Compound	Symmetry	System	Functional	Remark	Result
arsenic pentoxide (As<sub>2</sub>O<sub>5</sub>)	P2<sub>1</sub>2<sub>1</sub>2<sub>1</sub>	V<sub>O</sub> center, 4a position with (x, y, z) = (0.1, 0.32, 0.54)	r²SCAN with HSE06 band edges	-	PL band width W(300 K) for hole capture by the +1 state 0.80 eV
Li<sub>3</sub>Zn<sub>2</sub>SbO<sub>6</sub>	C2/m	V<sub>O</sub> center, 4i site at (0.26, 0, 0.73)	r²SCAN with HSE06 band edges	further charges may be stable	PL FWHM (300 K, electron capture, initial charge +2) 0.75 eV
monoclinic lanthanum tantalate	-	V<sub>O</sub> center, on the 4e position, fractional coordinates 0.16, -0.01, 0.14	r²SCAN with HSE06 band edges	further charges may be stable	PL band width W(300 K) for hole capture by the +1 state 0.70 eV
KLaTe<sub>2</sub>	R-3m	V<sub>La</sub> center	r²SCAN+rVV10 with HSE06 band edges	further charges may be stable	PL FWHM (300 K, electron capture, initial charge -2) 0.32 eV
kieserite (MgSO<sub>4</sub>·H<sub>2</sub>O)	-	Li<sub>Mg</sub> center	r²SCAN with HSE06 band edges	further charges may be stable	PL FWHM (300 K, electron capture, initial charge 0) 0.91 eV
Cu<sub>2</sub>Al<sub>2</sub>Te<sub>3</sub>Se	C2	Si<sub>Al</sub> center	r²SCAN+rVV10 with HSE06 band edges	-	PL band width W(300 K) for hole capture by the 0 state 0.30 eV
Zn2GeSiP4	I-4	Zn vacancy, site 2c at 0 0.5 0.25	r²SCAN with HSE06 band edges	further charges may be stable	PL FWHM (300 K, electron capture, initial charge +2) 0.26 eV
Ba<sub>2</sub>NdSbO<sub>6</sub>	R-3	Sb<sub>Nd</sub> center	r²SCAN with HSE06 band edges	-	PL FWHM (300 K, electron capture, initial charge +1) 0.64 eV
gallium(III) sulfide (Ga<sub>2</sub>S<sub>3</sub>)	Imm2	Ga<sub>S</sub> center, 4d site at (0, 0.33, 0.24)	r²SCAN with HSE06 band edges	further charges may be stable	PL band width W(300 K) for hole capture by the 0 state 0.41 eV
SrBiO2Br	Cmcm	Se on Br's site	r²SCAN with HSE06 band edges	-	PL FWHM (300 K, electron capture, initial charge 0) 0.45 eV
YMo<sub>2</sub>SbO<sub>9</sub>	C2/c	F<sub>O</sub> center, frac. coords [0.08, 0.01, 0.9], Wyckoff symbol 8f	r²SCAN with HSE06 band edges	-	PL band width W(300 K) for hole capture by the 0 state 0.65 eV
X2-yttrium orthosilicate	-	Al<sub>Si</sub> center	r²SCAN with HSE06 band edges	-	PL FWHM (300 K, electron capture, initial charge 0) 0.71 eV
Zn<sub>2</sub>SnSe<sub>4</sub>	I-4	Mn<sub>Sn</sub> center	r²SCAN+rVV10 with HSE06 band edges	-	PL FWHM (300 K, electron capture, initial charge 0) 0.27 eV
Lu<sub>3</sub>B<sub>5</sub>O<sub>12</sub>	Pmna	Be<sub>B</sub> center, 8i site at (0.2, 0.47, 0.85)	r²SCAN with HSE06 band edges	further charges may be stable	PL FWHM (300 K, electron capture, initial charge 0) 0.80 eV
monoclinic aluminum niobate	-	F<sub>O</sub> center, 4i site at (0.37, 0, 0.81)	r²SCAN with HSE06 band edges	further charges may be stable	PL band width W(300 K) for hole capture by the 0 state 0.70 eV
Y(SeO<sub>3</sub>)F	P2<sub>1</sub>/m	Cr<sub>Y</sub> center	r²SCAN with HSE06 band edges	-	PL band width W(300 K) for hole capture by the -1 state 0.73 eV
reidite (ZrSiO4)	I41/a	Ce on Zr's site	r²SCAN with HSE06 band edges	-	PL band width W(300 K) for hole capture by the -1 state 0.63 eV
B<sub>2</sub>AsP	P-4m2	P<sub>i</sub> center	r²SCAN with HSE06 band edges	-	PL band width W(300 K) for hole capture by the -1 state 0.31 eV
barium molybdate (BaMoO<sub>4</sub>)	P2<sub>1</sub>/m	V<sub>O</sub> center, on the 2e position, fractional coordinates 0.8, 0.25, 0.79	r²SCAN with HSE06 band edges	further charges may be stable	PL band width W(300 K) for hole capture by the +1 state 0.67 eV
beta-magnesium pyrophosphate	-	Sc<sub>Mg</sub> center	r²SCAN with HSE06 band edges	-	PL band width W(300 K) for hole capture by the 0 state 0.79 eV
MgZnSe2	R3m	Se on Zn's site	r²SCAN+rVV10 with HSE06 band edges	-	PL band width W(300 K) for hole capture by the -1 state 0.49 eV
Li2SrGeS4	I-42m	S vacancy	r²SCAN with HSE06 band edges	further charges may be stable	PL FWHM (300 K, electron capture, initial charge +1) 0.55 eV
4H-SiC	P63mc	interstitial Ta	r²SCAN with HSE06 band edges	-	PL band width W(300 K) for hole capture by the +1 state 0.42 eV
Sr3Te2S	I4/mmm	Te vacancy	r²SCAN+rVV10 with HSE06 band edges	further charges may be stable	PL FWHM (300 K, electron capture, initial charge +2) 0.37 eV